DFT results

Calculations on glassy Hf₂₇.₆La₈.₉Al₂.₃O₃₉.₁N₂₂ with r2SCAN+rVV10 (remark: a learned potential made the glass) yield a density of 8.548 g/cm³, a Young's modulus of 131.696 GPa, a mean coordination of the cations of 5.919, a mean bond length of 2.218 Å and a formation energy of -2.950 eV/atom.

Calculations on CrV2Te2Se4 in Pc with r2SCAN+rVV10 yield a density of 6.03 g/cm³.

With r2SCAN, we obtain for La₄ScTe₅ in R-3m, #166 a density of 6.35 g/cm³, an energy above competing phases of 30 meV/atom, a cohesive energy of 4.82 eV/atom and a states at Fermi level of 0.72 per eV per atom.

Calculations on C₈H₆I₂N₂ in Pca2₁, #29 with r2SCAN+D3(BJ) yield a density of 2.691 g/cm³, a mean distance to the nearest neighbour of 1.283 Å, a lattice constant a of 13.99 Å, a lattice constant b of 6.204 Å, a lattice constant c of 10.92 Å and a mean distance from the I site to its first shell of neighbours of 2.098 Å.